First-principles data

We ran SevenNet-l3i5+D3(BJ) (machine-learned potential) on triclinic Br2 Cr1 [P-1] and found that its volume of the unit cell (Z = 1) is 78.00 Å³.
When tetragonal ordered W2Si0.25Ge0.75 [P422] is calculated with DFT (PBEsol), the volume of the unit cell is 178.9 Å³, the number of atoms in the cell is 12 and the volume per atom is 14.91 Å³.